DFT results

According to r²SCAN+rVV10, Ca2AsCl in C2/c has a formation energy from the elements of -1.97 eV atom⁻¹.

According to r²SCAN, Ca2Pd2Al in Immm has a formation energy from the elements of -0.78 eV atom⁻¹.

At the r²SCAN level, Na2CuPt2O6 in C2/m shows a formation energy from the elements of -1.05 eV atom⁻¹.

According to r²SCAN+U, Rb2Np3ZrO12 in R-3m has a formation energy from the elements of -2.94 eV atom⁻¹.

According to r²SCAN+rVV10, MoSiO5 in P21 has a formation energy from the elements of -2.46 eV atom⁻¹.

According to r²SCAN, LaAgZn2 in Pnma has a formation energy from the elements of -0.34 eV atom⁻¹.

According to r²SCAN, Al2B2PAs3 in Cm has a formation energy from the elements of -0.18 eV atom⁻¹.

At the r²SCAN level, ScTiRu4AlSi in P4/mmm shows a formation energy from the elements of -0.77 eV atom⁻¹.

According to r²SCAN+rVV10, Li2ZnTe2 in Fdd2 has a formation energy from the elements of -0.85 eV atom⁻¹.

At the r²SCAN level, Pd2Cd3In2 in Ibam shows a formation energy from the elements of -0.29 eV atom⁻¹.

According to LDA, Na2CN2 in C2/m (remark: doubtful: it includes the strain energy of another functional's geometry) has a formation energy from the elements of -0.59 eV atom⁻¹.

According to PBEsol, ZrTiSi in P-62m has a formation energy from the elements of -0.86 eV atom⁻¹.

According to r²SCAN, Mn4RuOsZn2C in Pmmm has a formation energy from the elements of -0.03 eV atom⁻¹.

According to r²SCAN, RhNiSb in P4/nmm has a formation energy from the elements of -0.29 eV atom⁻¹.

According to r²SCAN, Zr3Al in Pmmn has a formation energy from the elements of -0.27 eV atom⁻¹.

At the r²SCAN level, Ag7AlF12 in P-1 shows a formation energy from the elements of -1.75 eV atom⁻¹.